Within r2SCAN meta-GGA, CaZn3O4 (space group No. 38) is found to have a conventional cell volume (Z = 2) of 219.3 Å³.
FeNiN (space group No. 123) was studied in PET-OMat-S (machine-learned potential), where its conventional cell volume (3 atoms) equals 28.98 Å³.
GeSiCSn (space group P3m1) was studied in PET-OMAD-S (machine-learned potential), where its conventional cell volume equals 73.25 Å³ and its number of atoms in the cell equals 4.
CaGa2SiP4 (space group No. 121) was studied in SevenNet-0 (machine-learned potential), where its conventional cell volume (16 atoms) equals 357.6 Å³.
Be4TeSe3 (space group No. 38) was studied in PET-MAD-S 1.6 (machine-learned potential), where its conventional cell volume equals 309.8 Å³, its number of formula units Z equals 2 and its volume per atom equals 19.36 Å³.
VIr3 (space group Pm-3m) was studied in SOGGA, where its conventional cell volume equals 54.23 Å³ and its number of atoms in the cell equals 4.
CoRh2 (space group No. 62) was studied in r2SCAN meta-GGA, where its conventional cell volume (Z = 4) equals 156.6 Å³.
Within r2SCAN meta-GGA, La3Sc (space group No. 12) is found to have a conventional cell volume of 269.1 Å³ and a number of formula units Z of 2.
Within EAM (force field), Fe4Pt3Ni (space group No. 47) is found to have a conventional cell volume of 98.29 Å³, a number of atoms in the cell of 8 and a volume per atom of 12.29 Å³.
LaPO4 (space group P21/c) was studied in MS2, where its conventional cell volume equals 306.0 Å³ and its number of atoms in the cell equals 24.
Ru2CoNi3Al6 (space group No. 65) was studied in SevenNet-l3i5 (machine-learned potential), where its conventional cell volume equals 301.4 Å³ and its number of atoms in the cell equals 24.
Within r2SCAN meta-GGA, Mg2InNbO6 (space group No. 146) is found to have a conventional cell volume (hexagonal axes) of 336.2 Å³, a number of atoms in the cell of 30 and a volume per atom of 11.21 Å³.
Within PET-MAD-S 1.6 (machine-learned potential), HfIr2In (space group No. 139) is found to have a conventional cell volume of 134.8 Å³ and a number of atoms in the cell of 8.
Rb4Al4Si19 (space group No. 161) was studied in LAK, where its conventional cell volume (hexagonal axes) equals 3564 Å³ and its number of formula units Z equals 6.
Within r2SCAN meta-GGA, rock-salt HfN (space group Fm-3m) is found to have a conventional cell volume of 92.68 Å³ and a number of formula units Z of 4.
Within PET-OMat-S (machine-learned potential), ordered Sc0.25Al0.75N (space group No. 221) is found to have a conventional cell volume of 75.13 Å³ and a number of atoms in the cell of 8.
Within r2SCAN meta-GGA, Co3CuInSb (space group No. 156) (remark: doubtful) is found to have a conventional cell volume of 83.20 Å³ and a number of atoms in the cell of 6.
scheelite-type KTcO4 was studied in r2SCAN+rVV10, where its conventional cell volume (24 atoms) equals 389.0 Å³.
Ca3GaP3 (space group No. 62) was studied in r2SCAN meta-GGA, where its conventional cell volume equals 636.7 Å³, its number of atoms in the cell equals 28 and its volume per atom equals 22.74 Å³.
SrPbO2 (space group No. 11) was studied in r2SCAN+rVV10, where its conventional cell volume (8 atoms) equals 153.8 Å³.
Ga4Te3SSe2 (space group No. 8) was studied in r2SCAN meta-GGA, where its conventional cell volume equals 639.1 Å³ and its number of formula units Z equals 2.
Ti5ON4 (space group Immm) was studied in r2SCAN meta-GGA, where its conventional cell volume (20 atoms) equals 190.6 Å³.
Ti4Mo (space group No. 87) was studied in r2SCAN meta-GGA, where its conventional cell volume (10 atoms) equals 168.5 Å³.
Within MACE-MPA-0 (machine-learned potential), BaCuSO6 (space group No. 149) is found to have a conventional cell volume of 122.1 Å³ and a number of atoms in the cell of 9.